Computed values

* tetragonal PdCuAsO (P4/nmm), (001) in-plane biaxial strain of +0.75%: r²SCAN volume 16.6 Å³ per atom